With vdW-DF2, we obtain for monoclinic KYSeS (C2/m, No. 12) a conventional cell volume of 470.8 Å³ and a number of formula units Z of 4.
With PBE+D3(BJ), we obtain for rock-salt strontium sulfide a conventional cell volume of 215.8 Å³ and a number of formula units Z of 4.
Calculations on triclinic TaF3 (tantalum trifluoride) (P-1, No. 2) with r2SCAN+rVV10 yield a conventional cell volume (32 atoms) of 475.2 Å³.
Calculations on monoclinic LiBi2O5 (C2/c, No. 15) with DFT (r2SCAN) yield a conventional cell volume (Z = 4) of 452.8 Å³ and a volume per atom of 14.15 Å³.
Calculations on tetragonal HgAs4 (P41212, No. 92) with DFT (r2SCAN) yield a conventional cell volume (Z = 4) of 502.0 Å³ and a volume per atom of 25.10 Å³.
Calculations on orthorhombic Pr4N2Te3 (Pnma, No. 62) with r2SCAN+rVV10 yield a conventional cell volume of 1004 Å³, a number of atoms in the cell of 36 and a volume per atom of 27.88 Å³.
Calculations on SrMgZn2Ge2 (P-3m1) with r2SCAN+rVV10 yield a conventional cell volume of 122.9 Å³, a number of formula units Z of 1 and a volume per atom of 20.48 Å³.
With DFT (PBE), we obtain for TaN (P-6m2) a conventional cell volume of 21.88 Å³ and a number of formula units Z of 1.
Calculations on tetragonal Co(VO)2(PO4)2·4H2O (I4/m, No. 87) with r2SCAN+U yield a conventional cell volume (54 atoms) of 522.2 Å³.
With DFT (r2SCAN), we obtain for monoclinic AgMg2InSe4 (Cm, No. 8) a conventional cell volume (Z = 2) of 433.0 Å³ and a volume per atom of 27.06 Å³.
Calculations on orthorhombic Ti12CuSn3 (Pmmm, No. 47) with DFT (r2SCAN) yield a conventional cell volume of 278.4 Å³ and a number of formula units Z of 1.
With hybrid DFT (HSE06), we obtain for hexagonal MoAs (molybdenum monoarsenide) (P63/mmc, No. 194) a conventional cell volume (4 atoms) of 63.13 Å³.